Computed values

| Crystal | Space group | Functional | Remark | Net magnetic moment [μB per formula unit] |
|---|---|---|---|---|
| YMn2B2 | I4/mmm | PBEsol+SOC | other calculations of this phase find no net moment | 1.59 |
| lanthanum manganese iron silicide LaMnFeSi₂ | #119 | MGGAC | other calculations of this phase find no net moment | 6.49 |
| intermetallic CoCu₃In₄ | #123 | N12 | another spin order may be lower | 0.69 |
| manganese nickel oxide MnNiO₂ | #141 | AM05 | another spin order may be lower | 5.97 |
| scandium gallium oxide ScGaO₃ | #161 | r2SCAN | - | 0.00 |
| LaNdNi4Ge2Sb2 | Imma | PBEsol | another spin order may be lower | 3.33 |
| sodium zirconium nitride NaZr₂N₃ | #139 | r2SCAN | - | 0.00 |
| Cu₂CdGeTeSe₃ | #8 | r2SCAN+rVV10 | - | 0.00 |
| intermetallic Sr₂RhFeSn₂ | #115 | PBEsol | not the ground state | 2.19 |
| TaSbO₄ | #15 | HSE06 | - | 0.00 |
| yttrium iron hydride YFe₂H₅ | #129 | r2SCAN | - | 4.19 |
| manganese iron tantalum oxide Mn₂FeTaO₆ | #146 | r2SCAN+U | - | 0.00 |